Simulation summary

Ba2AlTe4 (P21/m) | r2SCAN meta-GGA | average distance between Al and its 4 nearest neighbours 2.621 Å
SrAs2S4 (P1) | r2SCAN+rVV10 | energy above the convex hull 63 meV atom⁻¹ | cohesive energy of the solid 3.70 eV atom⁻¹ | ρ 3.41 g/cm^3
VNiIrGa (I-4m2) | r2SCAN meta-GGA | V_zz at the V nucleus 2.49 ×10²¹ V/m² | η_Q(V) 0.00 | magnitude of C_Q(V) 3.13 MHz | highest V NQR frequency 0.670 MHz | V_zz at the Ni nucleus -1.84 ×10²¹ V/m² | η_Q(Ni) 0.00
C13H17NO2Se (P-1) | HSE06 hybrid DFT | calculated band-gap energy 3.0 eV
Y6Mg23Sb (Fm-3m) | r2SCAN meta-GGA | Y 4d contribution to N(E_F) in states per eV per Y atom 1.38 | Sb 5s contribution to N(E_F) in states per eV per Sb atom 0.020 | Sb 5p contribution to N(E_F) in states per eV per Sb atom 0.070
SrPdP2 (Cmcm) | r2SCAN meta-GGA | ε_2^inter(3 eV) 6.1 | ε_2^inter(5 eV) 7.2
FrLiHgS2 (I-4m2), +1.5% shear strain between [110] and [001] | r2SCAN meta-GGA | min. optical phonon freq. at Γ (imag. as negative) 38.92 cm⁻¹ | mean electronic dielectric constant ε_∞ 5.160 | zero-frequency electronic refractive index (directional average) 2.272
VZn3 (Cmcm) | HSE06 hybrid DFT | calculated band-gap energy 0.0 eV
yttrium tetraboride (P4/mbm) | r2SCAN + SOC (remark: The undoped crystal's own electrons and holes change the coefficient by 10 μV/K or more up to 10²¹ per cm³ at 300 K, up to 10²¹ at 600 K and up to 10²¹ at 900 K, and the second set's often at heavier doping and lower temperature too. Those values hang on the overlap, and on giving electrons and holes the same relaxation time. r2SCAN can close a real gap. HSE06 gives these bands no gap) | S_a (undoped, 300 K) -3 uV/K | S_a (undoped, 600 K) -9 uV/K | S_a (undoped, 900 K) -13 uV/K | intrinsic c-axis thermopower at 300 K 7 uV/K | intrinsic c-axis thermopower at 600 K 12 uV/K | intrinsic c-axis thermopower at 900 K 15 uV/K
Y2PtAu3Al4 (P-4m2) | r2SCAN meta-GGA | Fermi-level density of states g(E_F) in the presence of SOC 0.41 per eV per atom
La2AgZn4In3 (P-4m2) | r2SCAN meta-GGA | absorption cross section per particle volume (C_abs/V) for a small sphere immersed in water, 400 to 700 nm 17 μm²/μm³ | absorption cross section per particle volume (C_abs/V) for a small sphere immersed in water, 700 to 1350 nm 6.0 μm²/μm³
2D heterostructure arsenene/ZrNI | r2SCAN+rVV10 with HSE06 band edges | conduction-band offset (top layer minus the bottom layer) 0.697 eV
InTa3Se6 (P-62m) | r2SCAN+rVV10 | ρ 7.54 g/cm^3 | energy above the convex hull of competing phases 13 meV atom⁻¹ | cohesive energy of the solid 5.20 eV atom⁻¹ | Fermi-level density of states 0.49 per eV per atom
Y2CuAu3Ge4 (P-4m2) | r2SCAN meta-GGA | ΔH_f -0.5 eV atom⁻¹
MgHgSe2 (R3m) | DFT (PBEsol) | V/N 28 Å3/atom
Nb2Zn3Al (R-3m) | r2SCAN meta-GGA | ΔH_f -0.3 eV atom⁻¹